First-principles data

At the DFT (r2SCAN) level, the F_O–V_Zn pair in OZn shows a complex binding energy (positive = bound) for (F_O–V_Zn)• formed from F_O• + V_Zn× of 0.95 eV, a complex binding energy (positive = bound) for (F_O–V_Zn)× formed from F_O• + V_Zn′ of 1.28 eV and a complex binding energy (positive = bound) for (F_O–V_Zn)′ formed from F_O• + V_Zn′′ of 1.59 eV. At the hybrid DFT (HSE06) level, the B_Ga–S_N pair in GaN shows a complex binding energy (positive = bound) for (B_Ga–S_N)• formed from B_Ga× + S_N• of 0.80 eV.